Simulation summary

Calculations on PbHg2O4 (space group C2/m) with r2SCAN yield a mean electron effective mass of 0.32 electron masses. With r2SCAN+U+rVV10, we obtain for Br4 Ca1 V1 (space group C2/m) a mean electron effective mass of 3.40 electron masses. With rev-vdW-DF2, we obtain for S9 Sb2 Si3 (space group P63/m) a mean electron effective mass of 0.84 electron masses. With rev-vdW-DF2, we obtain for Al1 In1 O3 (space group R3c) (-1% biaxial strain in the (0001) plane) a mean electron effective mass of 0.31 electron masses. With r2SCAN, we obtain for ordered Ba1.5Sr0.5YSbO6 (space group R3) a mean electron effective mass of 0.45 electron masses. Calculations on ordered Si1.5Ge0.5C (space group Cmc21) (+1% uniaxial strain along [100], other dimensions held) with PBEsol yield a mean electron effective mass of 0.30 electron masses. Calculations on CaC2-type BaO2 with AM05 yield a mean electron effective mass of 0.55 electron masses. With r2SCAN+rVV10, we obtain for H3 Li1 S2 (space group C2/m) a mean electron effective mass of 0.66 electron masses. With r2SCAN, we obtain for ordered BeCd0.5Zn0.5Se2 (space group I-42m) a mean electron effective mass of 0.18 electron masses. Calculations on Cd1 Mo1 O6 U1 (space group P42nm) with r2SCAN+U yield a mean electron effective mass of 2.60 electron masses. Calculations on ordered Ga0.25Al0.75As0.5P0.25Sb0.25 (space group Cm) with PBEsol yield a mean electron effective mass of 0.13 electron masses. With r2SCAN, we obtain for RbVO2(IO3)2 (space group P-1) a mean electron effective mass of 6.60 electron masses. With PBEsol, we obtain for ordered K0.5Li2.5H2At (space group C222) (remark: doubtful) a mean electron effective mass of 0.70 electron masses. Calculations on P4S3I2 (space group P-1) with r2SCAN+rVV10 yield a mean electron effective mass of 4.30 electron masses. Calculations on Ba2SiO2S2 (space group P21/m) with r2SCAN yield a mean electron effective mass of 0.71 electron masses. Calculations on a two-dimensional (2D) nanosheet of In1 S1 (space group R-3m) (1 layer) with LDA yield a mean electron effective mass of 0.22 electron masses. With HSE06, we obtain for BaSnHf2O6 (space group Fm-3m) a mean electron effective mass of 0.36 electron masses. With r2SCAN+rVV10, we obtain for As3 K1 Sn3 (space group Pnma) a mean electron effective mass of 0.31 electron masses. Calculations on diaspore (AlO(OH)) (space group Pnma) with r2SCAN yield a mean electron effective mass of 0.42 electron masses. Calculations on In1 O6 Sc3 (space group R-3) with AM05 yield a mean electron effective mass of 0.87 electron masses. Calculations on Sr2Ca2Sb2S (space group I4/mmm) (+2.25% shear strain between [001] and [110]) with HSE06 yield a mean electron effective mass of 0.28 electron masses. Calculations on B1 Cu1 S2 (space group I-42d) (+1.6% biaxial strain in the (100) plane) with PBEsol yield a mean electron effective mass of 0.45 electron masses. With HLE17, we obtain for Cd1 S3 Sn1 (space group R-3) a mean electron effective mass of 0.11 electron masses. Calculations on Fe2Ti2O7 (space group C2/m) with r2SCAN+U yield a mean electron effective mass of 12.00 electron masses. With PBEsol, we obtain for In4 O9 Sr3 (space group R32) a mean electron effective mass of 0.29 electron masses. Calculations on C15H9NO3 (space group P-1) with r2SCAN+rVV10 yield a mean electron effective mass of 9.90 electron masses.